We ran AM05 on SrRuGe3 in I4mm and found that its unit cell volume (Z = 2) is 199.1 Å³.
When rocksalt KI is calculated with PET-OMAD-S+D3(BJ) (machine-learned potential), the unit cell volume is 318.4 Å³ and the number of formula units Z is 4.
When orthorhombic Si₇GeSn₆ in Imm2 is calculated with PBEsol, the unit cell volume (28 atoms) is 726.7 Å³.
We ran r2SCAN on W and found that its unit cell volume (2 atoms) is 31.81 Å³.
We ran EAM (force field) on rhombohedral AgZr in R3̄m and found that its unit cell volume (hexagonal axes, Z = 3) is 122.4 Å³.
We ran SevenNet-0 (machine-learned potential) on Ca3NAs in Pm-3m and found that its unit cell volume (Z = 1) is 108.0 Å³.
We ran WC on tetragonal NbZrSi₂P₂ in P4mm and found that its unit cell volume (Z = 1) is 94.80 Å³ and its volume per atom is 15.80 Å³.
We ran r2SCAN on tetragonal NiRhCaGe₂ in I4̄m2 and found that its unit cell volume is 171.0 Å³, its number of formula units Z is 2 and its volume per atom is 17.10 Å³.
When monoclinic Mo₂WS₆ in Cm is calculated with PBE+D3(BJ), the unit cell volume is 310.3 Å³ and the number of formula units Z is 2.
When Nb2W2CN3 in Pmm2 is calculated with HSE06, the unit cell volume (Z = 1) is 83.68 Å³.
When monoclinic WLiCsO₄ in Cc is calculated with r2SCAN, the unit cell volume is 575.1 Å³ and the number of formula units Z is 4.
When tetragonal AlMoGe in I4mm is calculated with r2SCAN, the unit cell volume is 90.10 Å³ and the number of formula units Z is 2.
When Sc4AgAl3 in I4/mmm is calculated with LDA, the unit cell volume is 296.7 Å³ and the number of atoms in the cell is 16.
When trigonal InPdAu₂Sb in P3m1 is calculated with HSE06, the unit cell volume (Z = 1) is 108.7 Å³ and the volume per atom is 21.74 Å³.
When monoclinic InCoTe₂ in C2 is calculated with r²SCAN+rVV10, the unit cell volume is 480.3 Å³ and the number of formula units Z is 4.
When orthorhombic In₄NiMg in Cmcm is calculated with r2SCAN, the unit cell volume (24 atoms) is 514.8 Å³.